{"formula": "AuLiNb", "sg": "#67", "case": "at 9 GPa", "xc": "PBEsol+DMFT", "electronic heat capacity coefficient γ [mJ/(mol K²)]": 4.134}
{"formula": "Co4ScZn", "sg": "#216", "case": "+3% uniaxial strain along [111]", "xc": "PBEsol+DMFT", "electronic heat capacity coefficient γ [mJ/(mol K²)]": 68.46}